r2SCAN meta-GGA predicts that Pr5Zr3Ni16As12 (space group P-62m) has a Zr-site Vzz of -4.40 ×10²¹ V/m², an EFG asymmetry parameter η at the Zr site of 0.27, a modulus of the zirconium nuclear quadrupole coupling e²Qq/h of 18.7 MHz and a highest-frequency Zr NQR line of 5.54 MHz. r2SCAN meta-GGA gives Ta2NbRh3 (space group P4/mmm) a Ta-site Vzz of -0.34 ×10²¹ V/m², an EFG asymmetry parameter η at the Ta site of 0.00, a modulus of the tantalum nuclear quadrupole coupling e²Qq/h of 25.8 MHz, a highest-frequency Ta NQR line of 5.53 MHz, a Nb-site Vzz of -1.53 ×10²¹ V/m² and an EFG asymmetry parameter η at the Nb site of 0.00. r²SCAN+rVV10 gives Ca4InN (space group Cmcm) an In-site Vzz of -5.39 ×10²¹ V/m², an EFG asymmetry parameter η at the In site of 0.44, a modulus of the indium nuclear quadrupole coupling e²Qq/h of 101 MHz, a highest-frequency In NQR line of 16.5 MHz, a N-site Vzz of 1.66 ×10²¹ V/m² and an EFG asymmetry parameter η at the N site of 0.50. r2SCAN meta-GGA predicts that Sc3CrGa3Ge2 (space group P-62m) has a Ge-site Vzz of -8.15 ×10²¹ V/m², an EFG asymmetry parameter η at the Ge site of 0.01, a modulus of the germanium nuclear quadrupole coupling e²Qq/h of 38.6 MHz and a highest-frequency Ge NQR line of 6.44 MHz. r2SCAN meta-GGA gives Ti2MnNiIr2Ga2 (space group P-4m2) a Ti-site Vzz of 0.86 ×10²¹ V/m², an EFG asymmetry parameter η at the Ti site of 0.12, a modulus of the titanium nuclear quadrupole coupling e²Qq/h of 5.13 MHz, a highest-frequency Ti NQR line of 1.10 MHz, a Mn-site Vzz of 1.82 ×10²¹ V/m² and an EFG asymmetry parameter η at the Mn site of 0.00. r2SCAN meta-GGA gives La2Au6Ge3 (space group P-62m) a La-site Vzz of 3.62 ×10²¹ V/m², an EFG asymmetry parameter η at the La site of 0.00, a modulus of the lanthanum nuclear quadrupole coupling e²Qq/h of 18.1 MHz, a highest-frequency La NQR line of 3.87 MHz and a Ge-site Vzz of -1.35 ×10²¹ V/m². r2SCAN meta-GGA gives Fe3Ni (space group I4/mmm) a Ni-site Vzz of 1.70 ×10²¹ V/m², an EFG asymmetry parameter η at the Ni site of 0.00, a modulus of the nickel nuclear quadrupole coupling e²Qq/h of 6.66 MHz and a highest-frequency Ni NQR line of 3.33 MHz. r²SCAN+rVV10 gives Cu3TaTe4 (space group P-43m) a Cu-site Vzz of -1.90 ×10²¹ V/m², an EFG asymmetry parameter η at the Cu site of 0.00, a modulus of the copper nuclear quadrupole coupling e²Qq/h of 10.1 MHz, a highest-frequency Cu NQR line of 5.07 MHz, a Ta-site Vzz of 0.00 ×10²¹ V/m² and a Te-site Vzz of -11.9 ×10²¹ V/m². r2SCAN meta-GGA predicts that Sr3Zn4Ga2 (space group C2/m) has a Ga-site Vzz of 3.54 ×10²¹ V/m², an EFG asymmetry parameter η at the Ga site of 0.26, a modulus of the gallium nuclear quadrupole coupling e²Qq/h of 14.6 MHz and a highest-frequency Ga NQR line of 7.39 MHz. r2SCAN meta-GGA gives Ti3TaFe8 (space group R3m) a Ta-site Vzz of -0.74 ×10²¹ V/m², an EFG asymmetry parameter η at the Ta site of 0.00, a modulus of the tantalum nuclear quadrupole coupling e²Qq/h of 56.7 MHz and a highest-frequency Ta NQR line of 12.1 MHz. r2SCAN meta-GGA gives BeSiAsP (space group I212121) an As-site Vzz of -16.7 ×10²¹ V/m², an EFG asymmetry parameter η at the As site of 0.73, a modulus of the arsenic nuclear quadrupole coupling e²Qq/h of 126 MHz, a highest-frequency As NQR line of 68.3 MHz, a P-site Vzz of -6.82 ×10²¹ V/m² and an EFG asymmetry parameter η at the P site of 0.76. r²SCAN+rVV10 gives K2InCl3 (space group Pmmn) a K-site Vzz of 0.79 ×10²¹ V/m², an EFG asymmetry parameter η at the K site of 0.85, a modulus of the potassium nuclear quadrupole coupling e²Qq/h of 1.15 MHz, a highest-frequency K NQR line of 0.640 MHz, an In-site Vzz of -8.76 ×10²¹ V/m² and an EFG asymmetry parameter η at the In site of 0.06.